Computed values

Calculations on AgAu$_{5}$Cd$_{2}$ (I4/mmm) with SOGGA yield a unit cell volume of 275.5 Å³ and a number of formula units Z of 2.